DFT results

Compound, Symmetry, Functional, Result
SrAc2H8, Immm, r2SCAN shifted to the HSE06 gap, refractive index na at 589 nm 2.38; refractive index along the b axis at 589 nm 2.34; refractive index nc at 589 nm 2.33
K2PbNiO4, No. 5, r2SCAN+U shifted to the HSE06 gap, "n (λ = 589 nm, E at 19° to a) 2.13; refractive index along the b axis at 589 nm 2.24; index of refraction at 589 nm for light polarized 60° from the c-axis 2.51"